Simulation summary

We ran r²SCAN+rVV10 with HSE06 band edges on a Mg vacancy defect (Vac_{Mg}) in MgZnTe2 (P-4m2) (under the most favorable growth conditions for the defect) (remark: further charges may be stable) and found that its formation energy at the VBM for charge state 0 is 2.12 eV, its formation energy at the VBM for charge state -1 is 2.51 eV and its formation energy at the VBM for charge state -2 is 3.63 eV.

When K2Se3 (Cmc21) is calculated with r²SCAN+rVV10 and r²SCAN, the electron Fröhlich coupling constant is 1.45, the electron polaron binding energy is 28 meV, the effective mass of the electron polaron is 0.70 m0, the Fröhlich α (holes) is 2.28, the polaron binding energy for holes is 45 meV and the polaron mass for holes is 2.5 m0.

When VCoNiIr (Pmmm) is calculated with r2SCAN, the EFG tensor eigenvalue Vzz for V is 1.47 ×10²¹ V/m², the V quadrupolar asymmetry parameter ηQ is 0.16, the V quadrupolar coupling magnitude is 1.85 MHz, the highest NQR transition frequency for V is 0.395 MHz and the EFG tensor eigenvalue Vzz for Co is 2.07 ×10²¹ V/m².

When CaPdAg2 (Cmcm) is calculated with r2SCAN, the unscreened Drude plasma energy is 4.73 eV, the minimum unscreened plasma energy over polarizations is 4.24 eV, the lowest plasmon energy is 7.53 eV, the quasi-static Q_LSPR (−ε1/ε2) at 633 nm is 0.73, the solar-weighted absorptance of an optically thick sample is 36 % and the VLT (10 nm film) is 44 %.

When NaPCO (R-3) is calculated with HSE06, the calculated band gap is 4.04 eV.

When YSc2O4 (Cmcm) is calculated with r2SCAN, the interband ε2 at 0.5 eV is 6.7, the interband ε2 at 0.75 eV is 11, the interband ε2 at 1 eV is 11, the interband ε2 at 1.25 eV is 6.0, the interband ε2 at 1.5 eV is 3.9 and the interband ε2 at 2 eV is 1.4.

We ran r2SCAN on Sr2RhPdN (P4/mmm) and found that its Fermi-level DOS projected onto Sr 4d orbitals (per eV per Sr atom) is 0.29, its Fermi-level DOS projected onto Rh 4d orbitals (per eV per Rh atom) is 0.52, its Fermi-level DOS projected onto Pd 4d orbitals (per eV per Pd atom) is 0.18 and its Fermi-level DOS projected onto N 2p orbitals (per eV per N atom) is 0.25.

When GeSiSe3 (C2/m) is calculated with r²SCAN+rVV10, the κph,a (300 K, r2SCAN BTE) is 3.39 W m-1 K-1, the b-axis κl at T = 300 K obtained by solving the BTE with the r²SCAN functional is 10.00 W m-1 K-1, the phonon thermal conductivity along the c axis at 300 K from r2SCAN Boltzmann transport calculations is 0.79 W m-1 K-1, the phonon mean free path at 50% cumulative lattice thermal conductivity at 300 K (BTE, r2SCAN) is 21.7 nm, the directionally averaged lattice thermal conductivity κl at 300 K for a monoisotopic composition (Peierls–Boltzmann equation, r2SCAN) is 4.93 W m-1 K-1 and the proportion of heat-carrying phonon scattering due to four-phonon interactions in an r2SCAN BTE calculation at 300 K is 9.0 %.

When VMn2Zn (P4/mmm) is calculated with r2SCAN, the ωp is 2.91 eV, the root-mean-square Fermi velocity is 4.53 ×10⁵ m/s, the product of resistivity and mean free path is 26.4 ×10⁻¹⁶ Ω m², the minimum plasma frequency is 0.52 eV, the maximum Drude plasma frequency is 3.55 eV and the ρλ product along the best axis is 17.8 ×10⁻¹⁶ Ω m².

We ran r²SCAN+rVV10 with HSE06 band edges on a tetragonal AgTcO4 (001)/tetragonal Cu2ZnGeS4 (001) junction and found that its valence band discontinuity ΔEv (positive if higher in the film) is -1.65 eV and its conduction band discontinuity ΔEc (positive if higher in the film) is -0.79 eV.

When Ti6CoIn2 (P-62m) is calculated with r2SCAN, the Fermi-level DOS projected onto Ti 3d orbitals (per eV per Ti atom) is 1.31, the Fermi-level DOS projected onto Co 3d orbitals (per eV per Co atom) is 0.77, the Fermi-level DOS projected onto In 5s orbitals (per eV per In atom) is 0.017 and the Fermi-level DOS projected onto In 5p orbitals (per eV per In atom) is 0.23.

When Cs2La4Y2Ge5Se7 (P1) is calculated with PBEsol, the G is 17 GPa and the Young's modulus is 45 GPa.